Calculated properties

* cubic CsCl [F-43m, No. 216]: GW (G₀W₀@PBE) theoretical band gap 7.19 eV [experiment: CsCl (Pm-3m): band gap 8.3 eV]
* hexagonal TlLu2Ga3O9 [P6_3cm, No. 185], temperature: 300, mass of: Lu, mass: 45.0: Boltzmann equation in PET-MAD, on a structure that the potential relaxed and DFT didn't, with Lu's mass set to 45 mean lattice thermal conductivity at 300 K by the Boltzmann equation in a learned potential, with one element's mass changed 7.94 W/(m K), lattice thermal conductivity in its best direction at 300 K by the Boltzmann equation in a learned potential, with one element's mass changed 10.17 W/(m K), lattice thermal conductivity in its worst direction at 300 K by the Boltzmann equation in a learned potential, with one element's mass changed 6.83 W/(m K), ratio of the best direction's lattice thermal conductivity to the worst's at 300 K by the Boltzmann equation in a learned potential, with one element's mass changed 1.49, mean lattice thermal conductivity with one isotope of each element at 300 K by the Boltzmann equation in a learned potential, with one element's mass changed 8.04 W/(m K), mean width of the phonons, as a share of their frequency, at 300 K by the Boltzmann equation in a learned potential, with one element's mass changed 2.3 %
* tetragonal CrO3 [P4/nmm, No. 129]: HSE06 theoretical band gap 0.00 eV [experiment: CrO3 (Ama2): band gap 2.0 eV]
* monoclinic Be2B3P7O24 [P2, No. 3]: r²SCAN+rVV10 lowest optical vibration at Γ 58 cm⁻¹, highest vibration at Γ, with the longitudinal shift 1356 cm⁻¹
* rhombohedral SrGaH [R-3m, No. 166]: r2SCAN magnetic moment 0.00 μB/atom
* orthorhombic PbBiFeS4 [Imm2, No. 44]: r2SCAN volume 23.8 Å³/atom
* trigonal CrNiSe2 [P-3m1, No. 164], uniaxial strain ε = +0.8% along [1-100]: PET-OMat-S (machine-learned potential) volume 16.8 Å³/atom
* fluorite-type SrCl2 [Fm-3m]: PBEsol lattice constant a 6.906 Å, density 3.196 g/cm³, mean distance to the nearest neighbour 2.990 Å [experiment: a = 6.977 Å (fluorite type), density 3.05 g/cm³ (given as specific gravity)]
* orthorhombic ordered W0.5Mo0.5S2 [Pmma, No. 51], two-dimensional crystal, layer count 4: PBE+D3(BJ) cleavage energy 0.56 J/m2
* 1T-TiSSe [P3m1, No. 156], two-dimensional crystal, layer count 5: r²SCAN+SOC (remark: doubtful: it includes the strain energy of another functional's geometry) cleavage energy 0.06 J/m2
* trigonal Eu3Zn6AsP5 [P31m, No. 157]: MACE-MPA-0 (machine-learned potential) shear modulus (Hill average) 35.55 GPa, Young's modulus (Hill average) 90.12 GPa, highest zone-centre vibration of the computed cell 289.4 cm⁻¹, energy of mixing from EuZn2P2 and EuZn2As2 in the P-3m1 structure 2.158 meV/atom, Poisson's ratio (Hill average) 0.268, longitudinal speed of sound in a polycrystal 4.354 km/s
* rhombohedral ordered In0.5Ga0.5N [R3m, No. 160], uniaxial strain ε = +1% along [0001]: PET-OMAD-S (machine-learned potential) energy relative to the unstrained cell 1.112 meV/atom, uniaxial stress, positive in tension 2.637 GPa